Simulation summary

When Mg2SnSe4 (Fd-3m, no. 227) (-0.8% biaxial strain in the (001) plane) is calculated with GGA-PBEsol, the strain energy per atom is 0.565 meV per atom and the average in-plane normal stress (+ tensile, − compressive) is -0.445 GPa.
When Ti6Nb3FeRu2 (Cmmm, no. 65) (-4.5% uniaxial strain along [100], other dimensions held) is calculated with r²SCAN (remark: doubtful), the strain energy per atom is 25.36 meV per atom.